{"formula": "RuAg2 intermetallic", "sg": "Fm-3m, #225", "xc": "PBE", "cell volume V [Å³]": 241.1, "number of atoms in the cell": 12}